Simulation summary

Task: estimate the r2SCAN result for trigonal In3PAsSb (space group P3m1).
Answer: lowest zone-centre optic mode frequency (negative when imaginary) 35.53 cm-1, lattice thermal conductivity at room temperature, averaged over x, y and z 12.67 W/mK, in-plane (⊥ c) lattice thermal conductivity at room temperature 13.39 W/mK, c-axis κ_lat at room temperature 11.23 W/mK and orientation-averaged phonon thermal conductivity at room temperature for isotopically pure material 12.71 W/mK

Q: What does r²SCAN + SOC give for electrons as charge carriers in tetragonal NdPt3B (space group P4mm) (remark: The undoped crystal's own electrons and holes change the coefficient by 10 μV/K or more up to 10²⁰ per cm³ at 300 K, up to 10²¹ at 600 K and up to 10²¹ at 900 K, and the second set's often at heavier doping and lower temperature too. Those values hang on the overlap, and on giving electrons and holes the same relaxation time. r2SCAN can close a real gap. In the DFT code and without spin-orbit coupling, HSE06 gives these bands no gap)?
A: The (PF/τ)_max (300 K) is 0.30 ×10¹⁰ W/(m K² s), the (PF/τ)_max (600 K) is 0.96 ×10¹⁰ W/(m K² s) and the (PF/τ)_max (900 K) is 1.6 ×10¹⁰ W/(m K² s).

Task: estimate the r²SCAN with HSE06 band edges result for Be on Si's site in Ag2BeSiS4 (space group I-4) (remark: further charges may be stable).
Answer: number of unpaired electrons in the +1 charge state 1, number of unpaired electrons in the -1 charge state 1 and number of unpaired electrons in the -2 charge state 0.00

Q: What does r²SCAN+rVV10 give for Y5Te6 (space group C2/m)?
A: The hyperbolic spectral bandwidth Δ(ħω) is 0.00 eV and the ⟨ε_2^inter⟩ (800–2500 nm) is 7.9.

Q: What does r2SCAN give for tetragonal La2Sc2Si2O (space group I4/mmm)?
A: The magnetic moment is 0.23 μB per atom.

Q: What does r2SCAN give for orthorhombic CuHfSn2S5 (space group Cmc21)?
A: The 3p orbital population per S atom (occupied states) is 4.6 and the barycentre of the filled part of the S 3p band referenced to the Fermi energy is -2.96 eV.

Task: estimate the r²SCAN with HSE06 band edges result for interstitial Zr in Fr2ZrW3O12 (space group C2).
Answer: PL band width W(300 K) for hole capture by the +3 state 0.51 eV

Task: estimate the HSE06 result for the (010) facet of monoclinic LaTaO4 (space group C2/c) (2 O termination above La, from the bulk band edges).
Answer: E_vac − E_VBM 7.90 eV